crystal, symmetry, system, method, remark, result
YRuSi, P-6m2, -, HSE06, doubtful: it includes the strain energy of another functional's geometry, formation energy from the elements -0.72 eV per atom
trigonal CaO₆RuSn, P-31c, -, r2SCAN, -, Vzz(Ca) -0.16 ×10²¹ V/m²; EFG asymmetry (Ca) 0.00; unsigned quadrupole coupling constant (QCC) of Ca 0.154 MHz; highest zero-field quadrupole resonance frequency of the Ca nuclei 0.033 MHz; Vzz(Sn) 5.15 ×10²¹ V/m²; EFG asymmetry (Sn) 0.00
O₄SiZn₂-V, Imma, evaluated at temperature T = 600 K, r2SCAN, -, lattice thermal conductivity along the a axis 3.4 W/m-K; lattice contribution to the b-axis thermal conductivity 3.0 W/m-K; κL along c 2.3 W/m-K
tetragonal Ag₂AlMnS₄, I-4, -, r2SCAN, -, d ln M/d ln V 0.55; hydrostatic bulk modulus 66.2 GPa
rhombohedral Al₂MgTe₄, R-3m, -, r2SCAN+rVV10, -, average volume per atom 30.9 A^3/atom
monoclinic F₅FrTl₄, C2/m, -, r2SCAN shifted to the HSE06 gap, -, direct absorption edge (α = 1 μm⁻¹) 4.07 eV; computed E_onset − Eg 0.04 eV; direct absorption edge (α = 10 μm⁻¹) 4.17 eV; coefficient of direct absorption for 589 nm light 0.00 per μm; ideal PCE at 0.5 μm absorber thickness (direct transitions only) 0.0 %
HfO₄Zr, Pc, "Sr–Al complex (Sr_Hf–Al_Zr), ordered mixed crystal", HSE06, the host may rearrange around Al_Zr–Sr_Hf(0); the host may rearrange around Al_Zr(+1); the host may rearrange around Sr_Hf(+2), binding energy of the complex (positive = bound) for Fermi level at the host's own trapped hole's level 0.68 eV
monoclinic Ca₂Se₄SnSr, P2/m, -, HSE06, -, "computed smallest direct gap 2.40 eV; computed fundamental gap including spin–orbit effects 2.27 eV; computed direct gap Eg,dir with spin-orbit coupling included 2.35 eV"